Calculations on babingtonite (Ca2Fe2Si5O15H) with r2SCAN+U shifted to the HSE06 gap yield a refractive index at 589 nm (at 43° from a) of 1.74, a refractive index at 589 nm (at 12° from c) of 1.76 and a refractive index at 589 nm (at 47° from a) of 1.78.
With r2SCAN+rVV10 shifted to the HSE06 gap, we obtain for C9H12BNO4 (P21, no. 4) a refractive index at 589 nm (along b) of 1.65, a refractive index at 589 nm (nearly perpendicular to the bc plane) of 1.81 and a refractive index at 589 nm (at 9° from c) of 1.91.
With r2SCAN shifted to the HSE06 gap, we obtain for CaKBO3 (P63/mmc, no. 194) a refractive index at 589 nm (across c) of 1.66 and a refractive index at 589 nm (along c) of 1.64.
Calculations on HgC12N6H8Cl2 (P-1, no. 2) with r2SCAN+rVV10 shifted to the HSE06 gap yield a refractive index at 589 nm (at 28° from c) of 1.73, a refractive index at 589 nm (nearly perpendicular to the ac plane) of 1.97 and a refractive index at 589 nm (at 23° from a) of 2.27.
Calculations on Cr4NiZnO8 (Cm, no. 8) with r2SCAN+U shifted to the HSE06 gap yield a refractive index at 589 nm (along b) of 2.14, a refractive index at 589 nm (at 14° from a) of 2.15 and a refractive index at 589 nm (at 21° from c) of 2.16.
Calculations on SnBe2SiP4 (I-4, no. 82) with r2SCAN shifted to the HSE06 gap yield a refractive index at 589 nm (across c) of 3.36 and a refractive index at 589 nm (along c) of 3.25.
With r2SCAN+rVV10 shifted to the HSE06 gap, we obtain for C5H4ClNO3S (P21/c, no. 14) a refractive index at 589 nm (along b) of 1.60, a refractive index at 589 nm (at 44° from a) of 1.87 and a refractive index at 589 nm (at 23° from c) of 2.01.
With r2SCAN+rVV10 shifted to the HSE06 gap, we obtain for Pb3K5As3 (Pnma, no. 62) a refractive index at 589 nm (along a) of 3.06, a refractive index at 589 nm (along b) of 4.15 and a refractive index at 589 nm (along c) of 3.06.
Calculations on CsHgAsS3 (P21/c) with r2SCAN+rVV10 shifted to the HSE06 gap yield a refractive index at 589 nm (nearly perpendicular to the bc plane) of 2.30, a refractive index at 589 nm (at 10° from c) of 2.52 and a refractive index at 589 nm (along b) of 2.56.
Calculations on BiRhSe3O9 (P212121, no. 19) with r2SCAN shifted to the HSE06 gap + spin-orbit coupling yield a refractive index at 589 nm (along a) of 2.13, a refractive index at 589 nm (along b) of 2.17 and a refractive index at 589 nm (along c) of 2.12.
With r2SCAN shifted to the HSE06 gap, we obtain for KZr2(AsO4)3 (R-3c) a refractive index at 589 nm (across c) of 1.70 and a refractive index at 589 nm (along c) of 1.72.
Calculations on Ta3SIBr6 (P3m1, no. 156) with r2SCAN+rVV10 shifted to the HSE06 gap yield a refractive index at 589 nm (across c) of 2.30 and a refractive index at 589 nm (along c) of 2.86.
With r2SCAN+rVV10 shifted to the HSE06 gap, we obtain for C13H10ClNO (P-1, no. 2) a refractive index at 589 nm (at 16° from b) of 1.62, a refractive index at 589 nm (at 8° from a) of 1.90 and a refractive index at 589 nm (at 34° from c) of 2.16.
With r2SCAN+rVV10 shifted to the HSE06 gap, we obtain for SrAsS3 (P21/c, no. 14) a refractive index at 589 nm (along b) of 2.44, a refractive index at 589 nm (at 18° from a) of 2.46 and a refractive index at 589 nm (at 53° from c) of 2.50.
Calculations on SnPbRb2Cl6 (P21/c, no. 14) with r2SCAN+rVV10 shifted to the HSE06 gap yield a refractive index at 589 nm (along a) of 2.05, a refractive index at 589 nm (along b) of 2.08 and a refractive index at 589 nm (perpendicular to the ab plane) of 2.08.
Calculations on Bi2SiO5 (Cmc21) with r2SCAN shifted to the HSE06 gap yield a refractive index at 589 nm (along a) of 2.12, a refractive index at 589 nm (along b) of 2.18 and a refractive index at 589 nm (along c) of 2.19.